Calculated properties

| formula | symmetry | theory | ΔEf [eV/atom] |
|---|---|---|---|
| ordered In₀.₅Ga₀.₅AlO₃ | C2/m | r²SCAN+rVV10 | -2.64 |